orthorhombic La2Mn7As4 (space group Pmn21) / PBE (remark: another spin order may be lower) / magnetic moment 15.72 μB per formula unit
tetragonal LiTcAs (space group P4/nmm) / r2SCAN (remark: the magnetic order is undecided) / total spin moment per formula unit 0.71 μB
rhombohedral Fe9Co4Si3 (space group R-3m) / r2SCAN / total spin moment 27.25 μB/formula unit
triclinic Li2Sn3Br8 (space group P-1) / HSEsol / net magnetic moment per formula unit 0.00 μB
B2 YMg / r2SCAN / net moment 0.00 μB/formula unit
LiRuF6 (space group R-3) / MS2 (remark: other calculations of this phase find no net moment) / magnetic moment per formula unit 3.00 μB
orthorhombic KGdThTe6 (space group Imm2) / r2SCAN / net moment 0.00 μB per formula unit
HfVO4 (space group P-421m) / HSEsol (remark: another spin order may be lower) / net magnetic moment 1.00 μB/formula unit
rhombohedral InAlO2 (space group R-3m) / r²SCAN+rVV10 / total magnetic moment per formula unit 0.00 μB
tetragonal SrBeF4 (space group I41/amd) / r2SCAN / magnetic moment per formula unit 0.00 μB
cubic TiCo4Ni (space group F-43m) / mBEEF (remark: doubtful; another spin order may be lower) / total magnetic moment 5.92 μB/formula unit
tetragonal BeP2O6 (space group P43212) / PBE0 / magnetic moment per formula unit 0.00 μB